DFT results

1. TlGa5Te8 in I-4m2: r2SCAN+rVV10 cell volume V 894.9 Å³, number of formula units Z 2
2. BaLi4P2 in Cmmm: r2SCAN+D3(BJ) cell volume V (14 atoms) 285.3 Å³
3. Mn3FeCu3O8 in P-1: PBE+U cell volume V (Z = 1) 169.3 Å³, volume per atom 11.29 Å³
4. LiAg2F6 in P3: DFT (r2SCAN) cell volume V (Z = 3) 352.1 Å³
5. ordered Mg0.125Hg0.875Te in F-43m: r2SCAN+rVV10 cell volume V (64 atoms) 2214 Å³, volume per atom 34.59 Å³
6. SrPtZn in P63/mmc: DFT (PBEsol) cell volume V 136.6 Å³, number of formula units Z 2
7. Fe2VS4 in C2: r2SCAN+rVV10 cell volume V 450.2 Å³, number of formula units Z 4, volume per atom 16.08 Å³
8. Pb7Bi4Se13 in C2/m: rVV10 cell volume V (Z = 2) 1473 Å³
9. GaSe in P-6m2: PBE+D3(BJ) cell volume V (Z = 4) 195.4 Å³
10. LiTl5Ag4S10 in I-4: r2SCAN+rVV10 cell volume V (80 atoms) 1990 Å³
11. MoPt3 in I4/mmm: HISS cell volume V 118.6 Å³, number of formula units Z 2
12. KIn(TeO3)2 in Pnma: vdW-DF2 cell volume V (40 atoms) 709.6 Å³
13. NiCu6 in R-3: hybrid DFT (HSE06) cell volume V (hexagonal axes, Z = 3) 245.7 Å³
14. BiAs3O6 in P213: hybrid DFT (HSE06) cell volume V (Z = 4) 774.0 Å³
15. LaAgW2O8 in I-4: DFT (PBEsol) cell volume V (24 atoms) 328.7 Å³, volume per atom 13.69 Å³
16. Ag2CoAl3 in P3m1: DFT (r2SCAN) cell volume V 91.72 Å³, number of formula units Z 1, volume per atom 15.29 Å³